{"compound": "H4PtSr2", "space_group": "#139", "method": "mBEEF", "E_f [eV per atom]": -0.65}
{"compound": "S4Sc3", "space_group": "#12", "method": "r²SCAN", "E_f [eV per atom]": -2.22}
{"compound": "ClO2Rb", "space_group": "#63", "method": "SevenNet-l3i5 (machine-learned potential)", "remark": "doubtful: it relaxed to a cell whose proportions differ from the given one's by over 8%", "E_f [eV per atom]": -0.71}
{"compound": "Ni5Pt3", "space_group": "#65", "method": "r²SCAN", "E_f [eV per atom]": -0.10}
{"compound": "AlInS4Sc8Se2", "space_group": "#12", "method": "PET-OMAD-S (machine-learned potential)", "E_f [eV per atom]": -1.46}
{"compound": "Lu4AuCu2Ga", "space_group": "R-3m", "method": "vdW-DF", "remark": "doubtful: it includes the strain energy of another functional's geometry", "E_f [eV per atom]": -0.48}
{"compound": "ordered Ta1.5Nb2.5Pt", "space_group": "#38", "method": "r²SCAN", "E_f [eV per atom]": -0.24}
{"compound": "BLaPt3", "space_group": "#99", "method": "r²SCAN", "E_f [eV per atom]": -0.98}